At the r²SCAN level, MnNiSi (space group Pnma) shows a zero-point volume expansion of 0.70 % of volume, a V(300 K) of 12.13 Å3/atom, a density at 300 K of 6.47 g cm⁻³, a static bulk modulus B$_{0}$ of 152 GPa, a bulk modulus B at 0 K of 147 GPa and a bulk modulus B at 300 K of 142 GPa.